First-principles data

Calculations on orthorhombic Lu<sub>2</sub>ScSe<sub>4</sub> (Cmmm) with r2SCAN+rVV10 yield a plasma energy (minimum over polarisation directions) of 3.18 eV, an α<sub>sol</sub> (flat surface) of 67 %, a localized surface plasmon resonance quality factor −ε<sub>1</sub>/ε<sub>2</sub> at 633 nm of 0.00, a reflectance at 633 nm of 15 %, a visible light transmission (VLT) at 200 nm film thickness of 26 % and a reflectance contrast between polarisations at 633 nm of 5 points.